Zr$_{2}$PTe$_{2}$ in #166 was studied in r2SCAN meta-GGA, where its spectral width of the hyperbolic region equals 0.32 eV, its CIE 1976 a,b chroma equals 4, its CIE 1976 lightness (L*) equals 70, its color coordinate a* equals -4, its yellowness (b*) equals 2 and its smallest eigenvalue of the plasma frequency tensor equals 1.51 eV.